First-principles data

1. BaGa2O4 [Pna21]: r2SCANh, of the electrons alone, at long wavelengths refraction index 1.775, linear birefringence 0.014
2. rhombohedral Ba3(BO3)2 [R-3c]: r2SCAN, of the electrons alone, at long wavelengths refraction index 1.765, linear birefringence 0.148 [measured: Ba3(BO3)2 (phase not stated): refractive index = 1.756 (at 589 nm, least principal value)]
3. BiNbO4 [Pnna]: r2SCAN0 (remark: of the electrons alone, at long wavelengths) refraction index 2.21, linear birefringence 0.0458
4. monoclinic Zn2HfO4 [C2/m]: r2SCAN, of the electrons alone, at long wavelengths refraction index 1.974, linear birefringence 0.085
5. rock-salt RbI [Fm-3m], on the r2SCAN+rVV10 structure: r2SCAN+rVV10 with independent particles and G0W0's gap, at long wavelengths refraction index 1.61, linear birefringence 0.000 [measured: refractive index = 1.6474 (cubic, at 589 nm, 298 K)]
6. brucite (Mg(OH)2): r2SCAN (remark: of the electrons alone, at long wavelengths) refraction index 1.58, linear birefringence 0.00400 [measured: refractive index = 1.58 (brucite, at 589 nm), size of the birefringence = 0.02 (brucite, at 589 nm, uniaxial positive)]
7. langasite-type Ca3Ga3TaSi2O14, geometry from r2SCAN plus rVV10 nonlocal correlation: r2SCAN (remark: of the electrons alone, at long wavelengths) refraction index 1.81, linear birefringence 0.0704
8. manganocolumbite (MnNb2O6): PBEsol (remark: of the electrons alone, at long wavelengths) refraction index 2.86, linear birefringence 0.180
9. orthorhombic InBr [Cmcm]: PBE (remark: of the electrons alone, at long wavelengths) refraction index 2.60, linear birefringence 0.202